First-principles data

| compound | space group | method | formation energy [eV/atom] | experiment |
|---|---|---|---|---|
| Pd3Si | Pnma | rVV10 | -0.53 | formation enthalpy -253 kJ/mol, or -0.655 eV/atom (298 K) |